Simulation summary

According to r²SCAN, Na2La2O2I5 (C2/m) has a mass per unit volume of 4.83 g/cc, an energy relative to the most stable decomposition products of 33 meV/atom and an energy of cohesion of 4.18 eV atom⁻¹.
At the r²SCAN level, hexagonal tantalum molybdenum nitride (TaMoN2) (No. 187) (using the VMoN2 cell parameters) shows a density of states within about 0.2 eV of the Fermi energy of 0.328 states/eV per atom.